Calculated properties

Ag3Li in I4/mmm
functional: PET-MAD-S 1.6 (machine-learned potential)
unit cell volume (8 atoms): 133.0 Å³

γ-TiH in P42/mmc
functional: MACE-MPA-0 (machine-learned potential)
unit-cell volume: 39.81 Å³
number of formula units Z: 2
volume per atom: 9.952 Å³

Al2CuNi in P4/mmm
functional: LDA
conventional cell volume: 47.56 Å³
number of atoms in the cell: 4

HfTiNbTe6 in Cm
functional: rVV10
unit cell volume (18 atoms): 535.1 Å³